According to r²SCAN, NdZnSbO (P4/nmm, no. 129) has a number of electrons in occupied 5d states per Nd atom of 1.4, a mean energy of the filled neodymium 5d states measured from the valence band edge of -4.60 eV, a number of electrons in occupied 3d states per Zn atom of 10, a mean energy of the filled zinc 3d states measured from the valence band edge of -7.83 eV, a number of electrons in occupied 5s states per Sb atom of 1.7 and a mean energy of the filled antimony 5s states measured from the valence band edge of -9.59 eV.
At the r²SCAN level, In2Al2N3Sb (Pmm2, no. 25) shows a lowest optical-branch frequency at the BZ center (negative for an imaginary mode) of 43.69 cm^-1.
According to r²SCAN, Pd2ZnAl3 (P4/mmm, no. 123) has a product of resistivity and electron mean free path along the least favourable axis of 27.6 ×10⁻¹⁶ Ω m².
According to r²SCAN, GdRh3C (Pm-3m, no. 221) has an EFG tensor eigenvalue Vzz for Gd of 0.00 ×10²¹ V/m², an EFG tensor eigenvalue Vzz for Rh of 0.08 ×10²¹ V/m², a quadrupole asymmetry parameter for rhodium of 0.00 and an EFG tensor eigenvalue Vzz for C of 0.00 ×10²¹ V/m².